Computed values

Au2HgO4 (space group I4_1/a); r²SCAN; nearest neighbours (Au–O): 2.00 Å; nearest neighbours (Hg–O): 2.43 Å
I6PuRb (space group C2/m); r2SCAN+rVV10; volume: 45 Å³ per atom
Mg3Se2S (space group Cc), electrons; r2SCAN + SOC; highest power factor over relaxation time (300 K): 6.4 ×10¹⁰ W/(m K² s); highest power factor over relaxation time (600 K): 22 ×10¹⁰ W/(m K² s); highest power factor over relaxation time (900 K): 40 ×10¹⁰ W/(m K² s)
a-Hf31Zr7.3O32.1N29.6; r2SCAN with HSE06's shift (remark: a learned potential made the glass); computed Tauc gap: 3.086 eV; refractive index at 633 nm: 2.513
C7H3F2N (space group P21/m), at 3 GPa; HSE06+D3(BJ); computed smallest direct gap: 4.204 eV
I4/mcm W5Si3(100) on Pca21 HfO2(100); r2SCAN+rVV10; shortest distance across: 1.99 Å; interface dipole: -0.03 eV
AlAs3In4N2 (11-20) surface (space group R3m), 7.8 Å film; HSE06; computed smallest direct gap: 1.044 eV
B4Ba2Ir3Rh2 (space group Fmmm); r²SCAN (remark: metallic, and in good metals electrons carry most of the heat); bulk over shear modulus: 1.93; longitudinal sound speed: 5.17 km/s; transverse sound speed: 2.87 km/s; mean sound speed: 3.19 km/s; Debye temperature: 385 K; minimum lattice thermal conductivity: 0.99 W/(m K)
Sr3Mo2O9 (space group R-3c); HSE06; computed least direct gap: 4.27 eV
Mg8NiZn2 (space group C2/m); r²SCAN; bulk modulus: 50 GPa
Y2S (space group P4/nmm); r2SCAN+rVV10; elastic constant (C11): 128 GPa; elastic constant (C12): 58.4 GPa; elastic constant (C13): 41.4 GPa; elastic constant (C33): 102 GPa; elastic constant (C44): 44.3 GPa; elastic constant (C66): 75.1 GPa
Li2SeTa2Te3 (space group P3m1), at 4 GPa; WC; computed band gap: 0.6 eV